Simulation summary

* NaAlTe2 in R-3m: MACE-MPA-0 (machine-learned potential) single-crystal elastic constant C44 15.94 GPa, Poisson's ratio (Voigt–Reuss–Hill average) 0.235, longitudinal sound speed in the polycrystalline material 3.454 km s⁻¹, transverse wave speed cT in a polycrystalline solid 2.033 km s⁻¹, Debye temperature from elastic wave velocities 223.2 K
* KNa₂AsS₄ in I4̄2m, tetragonal: r²SCAN+rVV10 principal EFG component Vzz at the K site -1.12 ×10²¹ V/m², K quadrupolar asymmetry parameter ηQ 0.00, K quadrupolar coupling magnitude 1.64 MHz, highest pure quadrupole resonance frequency of potassium 0.818 MHz, principal EFG component Vzz at the Na site 1.57 ×10²¹ V/m², Na quadrupolar asymmetry parameter ηQ 0.00
* Ti2Al in P63/mmc: r2SCAN bulk modulus B0 122 GPa
* Co₂AlSi₂ in P3̄m1, trigonal, substitutional niobium impurity at the aluminum site (NbAl), substituted fraction x = 1/6: WC DOS within ~0.4 eV of EF 0.306 states/eV per atom
* FeV2O6 in P42nm: r²SCAN+U iron 3d occupation number per atom 5.6, occupied Fe 3d band centre relative to the VBM -6.25 eV, vanadium 3d occupation number per atom 2.8, occupied V 3d band centre relative to the VBM -3.91 eV, oxygen 2p occupation number per atom 4.9, occupied O 2p band centre relative to the VBM -3.52 eV
* Nb5VRu6 in Immm: r2SCAN C44 88.1 GPa, C55 109 GPa, C66 84.2 GPa
* Ca3Cu2In4 in C2/m: r2SCAN free-carrier plasma energy without interband screening 3.79 eV, lowest principal unscreened plasma frequency 2.97 eV, lowest bulk plasmon energy 11.49 eV, LSPR quality factor −ε′/ε″ (λ = 633 nm) 0.56, fraction of incident sunlight absorbed by an opaque specimen 39 %, luminous transmittance T_lum for a 10 nm thin film 30 %
* Zr₂FePtBi₂ in I4̄2d, tetragonal, for T = 600 K: r2SCAN 50% quantile of the κL-weighted phonon frequency distribution for a 100 nm grain size 55 cm-1, 90% quantile of the κL-weighted phonon frequency distribution for a 100 nm grain size 119 cm-1